Computed values

## amorphous tungsten-zinc (62 at.% W and 38 at.% Zn)
DFT (r2SCAN) results
remark: a learned potential made the glass; some cells are partly ordered
KG electrical resistivity at 300 K: 186 μΩ cm

## amorphous tungsten-tantalum-nickel (62 at.% W, 27 at.% Ta and 11 at.% Ni)
DFT (r2SCAN) results
remark: a learned potential made the glass; some cells are partly ordered
KG electrical resistivity at 300 K: 140 μΩ cm

## amorphous Ca₆Al₃Ga
DFT (r2SCAN) results
remark: a learned potential made the glass
KG electrical resistivity at 300 K: 252 μΩ cm

## amorphous zirconium-tungsten-silicon (67 at.% Zr, 28 at.% W and 5 at.% Si)
DFT (r2SCAN) results
remark: a learned potential made the glass
KG electrical resistivity at 300 K: 153 μΩ cm

## amorphous Ni34Zr25Ti24P17
DFT (r2SCAN) results
remark: a learned potential made the glass
KG electrical resistivity at 300 K: 213 μΩ cm

## amorphous W80Cu15P5
DFT (r2SCAN) results
remark: a learned potential made the glass
KG electrical resistivity at 300 K: 150 μΩ cm